Simulation summary

AlN<sub>2</sub>Sc<sub>3</sub> [P6<sub>3</sub>/mmc], (10-11) face, top layer Al (out of ScAlN), then Sc, ScN (out of ScAlN), Sc, N, AlN (out of ScAlN) and Sc and, on the other side, top layer Sc (out of ScAlN), then N, Al (out of ScAlN), Sc, Sc, ScN (out of ScAlN) and N; r2SCAN; averaged surface energy E<sub>surf</sub>: 1.55 J/m^2; average isotropic surface stress (positive = tensile): 1.8 N/m
LaCuIn [P-62m], (11-21) surface, ending in half a plane of CuIn over La and, on the other side, ending in half a plane of CuIn over 2 Cu; r2SCAN; averaged surface energy E<sub>surf</sub>: 1.03 J/m^2; average isotropic surface stress (positive = tensile): 1.0 N/m
AlCuLaNi [R3m], (0001) face, top layer Cu, then Al and, on the other side, top layer La, then Ni; r2SCAN; averaged surface energy E<sub>surf</sub>: 1.15 J/m^2; average isotropic surface stress (positive = tensile): 1.0 N/m
YAuGe [P63mc], (10-12) surface, ending in half a plane of Au over Ge and 2 Y and, on the other side, ending in half a plane of Au over Ge; r2SCAN; averaged surface energy E<sub>surf</sub>: 1.19 J/m^2; average isotropic surface stress (positive = tensile): 0.8 N/m
VCoNiRh [Pmmm], (001) surface, ending in VRh over CoNi and, on the other side, ending in CoNi over VRh; r2SCAN; averaged surface energy E<sub>surf</sub>: 2.73 J/m^2; average isotropic surface stress (positive = tensile): 2.2 N/m
mu-phase Fe<sub>6</sub>Ta<sub>7</sub>, (0001) face, top layer Ta, then Ta and Ta and, on the other side, top layer 3 Fe, then Ta; r2SCAN; averaged surface energy E<sub>surf</sub>: 2.81 J/m^2; average isotropic surface stress (positive = tensile): 2.1 N/m
Pd<sub>3</sub>RhY<sub>4</sub> [Pmm2], (011) face, top layer half a plane of Y, then Y, Pd and Rh and, on the other side, top layer half a plane of Y, then Pd, Pd, Y and Y; r2SCAN; averaged surface energy E<sub>surf</sub>: 1.47 J/m^2; average isotropic surface stress (positive = tensile): 0.7 N/m
InNi<sub>2</sub>Tb<sub>2</sub> [Cmmm], (001) face, top layer 2 Tb, then Ni<sub>2</sub>In and, on the other side, top layer Ni<sub>2</sub>In, then 2 Tb; r2SCAN; averaged surface energy E<sub>surf</sub>: 1.51 J/m^2; average isotropic surface stress (positive = tensile): 1.1 N/m
Bi<sub>2</sub>La<sub>6</sub>Sb<sub>3</sub>Se [C2/m], (001) face, top layer La, then Bi, La and Sb and, on the other side, top layer Sb, then La and Se; r²SCAN+rVV10; averaged surface energy E<sub>surf</sub>: 1.32 J/m^2; average isotropic surface stress (positive = tensile): 0.3 N/m
MgSc<sub>2</sub>Ti [P4/mmm], (101) face, top layer Sc, then Mg and, on the other side, top layer Ti, then Sc; r2SCAN; averaged surface energy E<sub>surf</sub>: 1.37 J/m^2; average isotropic surface stress (positive = tensile): 0.9 N/m
Sc6Pd7Al16 [Fm-3m], (111) surface, ending in 3 Sc over 3 Al and, on the other side, ending in 3 Al over Pd4Al2; r2SCAN; averaged surface energy E<sub>surf</sub>: 1.45 J/m^2; average isotropic surface stress (positive = tensile): 1.9 N/m
Al<sub>8</sub>NiSc<sub>2</sub> [P4/mmm], (001) face, top layer 2 Al, then Ni and, on the other side, top layer ScAl, then 2 Al; r2SCAN; averaged surface energy E<sub>surf</sub>: 1.46 J/m^2; average isotropic surface stress (positive = tensile): 2.4 N/m